## rhombohedral Al1 Br6 Li1 Ni1 [R3]
r2SCAN, with the LDA for the positron results
positron lifetime in the perfect crystal: 280 ps

## trigonal Cu1 Pt1 Sn2 [P-3m1]
r2SCAN, with the LDA for the positron results
positron lifetime in the perfect crystal: 170.3 ps